formula	space group	system	functional	remark	formation energy with Fermi level in mid gap [eV]
LiGeBO4	I-4, #82	O vacancy (V_O), Δμ at the growth limit of lowest defect ΔH_f	r2SCAN with HSE06 band edges	further charges may be stable	1.65
RhBiS	P213, #198	As incorporated on the S sublattice (As_S), Δμ at the growth limit of lowest defect ΔH_f	r2SCAN with HSE06 band edges	-	0.77
CdAg4Si2S7	Cc, #9	S on the Si site (S_Si), 4a site at x = 0.14, y = 0.19, z = 0.72, growth conditions giving the lowest defect formation energy	r2SCAN with HSE06 band edges	further charges may be stable	1.19
wurtzite ZnO	P63mc	Ce on Zn's site, in the growth that favours it most	r2SCAN with HSE06 band edges	further charges may be stable	-0.09
rhombohedral As2Te3	-	As vacancy (V_As), Δμ at the growth limit of lowest defect ΔH_f	r2SCAN+rVV10 with HSE06 band edges	-	-0.08
Ba3SiO5	I4/mcm, #140	C incorporated on the O sublattice (C_O), Wyckoff 16l, (x, y, z) = (0.13, 0.63, 0.34), allowed chemical potentials minimizing the defect's ΔH_f	r2SCAN with HSE06 band edges	-	3.26
benitoite-type SnBaSi3O9	-	Al incorporated on the Si sublattice (Al_Si), Δμ at the growth limit of lowest defect ΔH_f	r2SCAN with HSE06 band edges	further charges may be stable	0.77
BaCuSeF	P4/nmm	Ni on Cu's site, in the growth that favours it most	r2SCAN with HSE06 band edges	-	0.63
ZnCd2Te3	Cc, #9	Cd on the Zn site (Cd_Zn), Δμ at the growth limit of lowest defect ΔH_f	r2SCAN+rVV10 with HSE06 band edges	-	0.04
Nb2Sr4O9	P63/m, #176	Sr interstitial (Sr_i), Δμ at the growth limit of lowest defect ΔH_f	r2SCAN with HSE06 band edges	further charges may be stable	-0.34
CaSn(BO3)2	R-3	interstitial O, in the growth that favours it most	r2SCAN with HSE06 band edges	further charges may be stable	3.13
InMg2AgSe4	I-42m, #121	In on the Mg site (In_Mg), Δμ at the growth limit of lowest defect ΔH_f	r2SCAN+rVV10 with HSE06 band edges	further charges may be stable	-0.05